{"compound": "IrSeBr", "space_group": "F-43m", "method": "r2SCAN+D4", "unit cell volume [Å³]": 1169, "number of formula units Z": 16, "volume per atom [Å³]": 24.36}
{"compound": "Ni4ZnZr", "space_group": "F-43m", "method": "SevenNet-l3i5 (machine-learned potential)", "unit cell volume (24 atoms) [Å³]": 311.4}